DFT results

Crystal  Space group  Functional  Maximum Stoner factor
ScMo  Pm-3m  linear response in LDA  0.79